1. GaZnNd (space group P63mc, hexagonal): GGA-PBEsol cell volume 126.1 Å³, number of atoms in the cell 6
2. lanthanum phosphate (space group P213, cubic): r²SCAN cell volume (24 atoms) 326.6 Å³
3. α-Bi2SeO5 (space group Aem2, orthorhombic): r2SCAN+D3(BJ) cell volume 1013 Å³, number of formula units Z 8
4. Cr2W6V3 (space group C2/m, monoclinic): r²SCAN cell volume 317.2 Å³, number of formula units Z 2
5. delafossite YCuO2 (space group R-3m): r2SCAN+rVV10 cell volume (hexagonal axes) 182.2 Å³, number of formula units Z 3
6. CSi7 (space group R3, rhombohedral): GGA-PBEsol cell volume (hexagonal axes) 373.4 Å³, number of formula units Z 3
7. NiPt2Co3Fe2 (space group Pmm2, orthorhombic): EAM (force field) cell volume 92.54 Å³, number of formula units Z 1
8. CsLaP4O12 (space group P21): vdW-DF2 cell volume 619.2 Å³, number of atoms in the cell 36